Computed values

antifluorite Mg$_2$C, interstitial Pd atom by r2SCAN, against HSE06's band edges → donor ionization energy 0.52 eV, depth of the deepest CTL from the closest band edge 0.59 eV
TiGe$_2$O$_6$ [P4$_2$/mnm, No. 136], interstitial F atom by r2SCAN, against HSE06's band edges → donor ionization energy 1.42 eV, acceptor energy level E$_A$ measured from the top of the valence band 1.85 eV, depth of the deepest CTL from the closest band edge 1.42 eV
tetragonal AgO, interstitial H atom by r2SCAN, against HSE06's band edges → donor ionization energy 0.14 eV, depth of the deepest CTL from the closest band edge 0.14 eV, formation energy of interstitial H⁺ with the Fermi level at the valence band maximum -0.80 eV
Y$_2$WO$_6$ [P2/c, No. 13], Na on the Y site by r2SCAN, against HSE06's band edges → donor ionization energy 3.62 eV, acceptor energy level E$_A$ measured from the top of the valence band 1.39 eV, depth of the deepest CTL from the closest band edge 1.54 eV